First-principles data

[HSE06] KGaSi7Te12 in P1: formation enthalpy = -0.24 eV per atom